Simulation summary

According to r²SCAN+rVV10, Zn3MgO4 in I-42m has a net moment per formula unit of 0.00 μB.
According to HSEsol, MnSr2O3 in C2/c (remark: not the ground state) has a net moment per formula unit of 5.00 μB.
At the r²SCAN+rVV10 level, GeSbTe in P-3m1 shows a net moment per formula unit of 0.00 μB.
According to DFT (r2SCAN), SnBe2F8 in Pbam has a net moment per formula unit of 0.00 μB.
According to r²SCAN+rVV10, Pb2BrCl3 in P21/m has a net moment per formula unit of 0.00 μB.
At the DFT (r2SCAN) level, Fe4Ta2O9 in P-1 shows a net moment per formula unit of 12.0 μB.
At the DFT (r2SCAN) level, GaCrV6 in Pm-3 shows a net moment per formula unit of 0.14 μB.
According to optB86b-vdW, C14 Laves phase Fe2Nb in P63/mmc has a net moment per formula unit of 0.42 μB.
According to hybrid DFT (HSE06), ZrCu2Te2Se in C2/m has a net moment per formula unit of 0.00 μB.
According to r²SCAN+U, Co2RbF6 in C2/m has a net moment per formula unit of 0.00 μB.
At the DFT (r2SCAN) level, FeTi4C5 in I4/m shows a net moment per formula unit of 0.00 μB.
At the HSE12s level, Mn3CoFe2 in P2/m shows a net moment per formula unit of 0.00 μB.